First-principles data

| crystal | symmetry | functional | result |
|---|---|---|---|
| monoclinic C18H8Se4 | P21/c | r2SCAN+D3(BJ) | unit cell volume 1512 Å³; number of formula units Z 4; volume per atom 12.60 Å³ |
| tetragonal ZrTiTa2Si2 | P4mm | PET-MAD-S 1.6 (machine-learned potential) | conventional cell volume (6 atoms) 104.2 Å³; volume per atom 17.37 Å³ |